First-principles data

Formula & Space group & Theory & Remark & Result \\
\hline
CaY$_{15}$In$_{15}$SiO$_{48}$ & P1 & DFT (r2SCAN) & - & total spin moment 0.00 μB per formula unit \\
As$_2$CaCeRh & P6$_3$mc & DFT (r2SCAN) & - & net moment per formula unit 0.00 μB \\
Na$_{2}$Fe$_{3}$Cl$_{8}$ (sodium iron chloride) & R$\bar{3}$m & DFT (r2SCAN) & the magnetic order is undecided & total magnetic moment per formula unit 0.00 μB \\
magnetite (iron(II,III) oxide) & Fd$\bar{3}$m & rev-vdW-DF2 & - & net magnetic moment 4.00 μB per formula unit \\
La$_{5}$Mn$_{2}$Si$_{2}$H$_{10}$ & I4/mmm & DFT (r2SCAN) & - & total spin moment 0.00 μB/formula unit \\
Sr$_{2}$ZrRuO$_{6}$ (strontium zirconium ruthenium oxide) & P4/mmm & rSCAN & not the ground state & total magnetic moment 2.04 μB/formula unit \\
MgRuSn2O6 & C2/m & DFT (r2SCAN) & doubtful: it relaxed to a cell whose proportions differ from the given one's by over 8% & magnetic moment 0.10 μB/formula unit \\
Rh-Co compound RhCo & P4/mmm & DFT (r2SCAN) & - & total magnetic moment 3.06 μB/formula unit \\
AgCuPtS$_{2}$ (silver copper platinum sulfide) & P2$_{1}$/m & r²SCAN+rVV10 & - & magnetic moment 0.00 μB per formula unit \\
CsKOs$_{2}$F$_{12}$ (cesium potassium osmium fluoride) & R$\bar{3}$m & r²SCANh & another spin order may be lower & total magnetic moment per formula unit 6.00 μB \\
Ni$_{2}$SbTe & P$\bar{6}$m2 & DFT (r2SCAN) & - & magnetic moment per formula unit 0.00 μB \\
Li2HfCl6 & P-31m & r²SCAN+rVV10 & - & magnetic moment 0.00 μB/formula unit \\